DFT results

| Compound | Space group | Case | Method | Formation energy with Fermi level in mid gap [eV] |
|---|---|---|---|---|
| orthorhombic La₂SnS₅ | Pbam, no. 55 | N_{S}, Wyckoff site 4g, x = 0.19, y = 0.07, z = 0, growth conditions minimizing the defect's E_form | r2SCAN with HSE06 band edges | 2.49 |